Simulation summary

Within HSE06, AsS [Pbcn, No. 60] is found to have a theoretical bandgap energy of 1.21 eV. In experiments on AsS (α-realgar, P21/c), the band gap is 2.4 eV. Within r2SCAN, HfNi6Al6 [Immm, No. 71] is found to have a theoretical bandgap energy of 0.00 eV. CdSrBiAsO6 [R3, No. 146] was studied in HSE06, where its theoretical bandgap energy equals 3.32 eV. CoNiSi4 [P4/mmm, No. 123] was studied in r2SCAN, where its theoretical bandgap energy equals 0.00 eV. NbPtAg3Pd [P1, No. 1] was studied in HSEsol, where its theoretical bandgap energy equals 0.00 eV. Within r2SCAN, ZnP2N4 [I-4] is found to have a theoretical bandgap energy of 4.16 eV.